r2SCAN+rVV10 with HSE06 band edges run on cubic BN (110) on orthorhombic CdP2 (110), fit 3 finished: hole barrier from BN into CdP2 = -2.59 eV, electron barrier from CdP2 into BN = 1.08 eV